Simulation summary

Formula & Space group & Case & Method & E_vac − EF [eV] \\
\hline
Ba2GaN & Pnma, No. 62 & (0 1 3) facet & DFT (r2SCAN) & 2.26 \\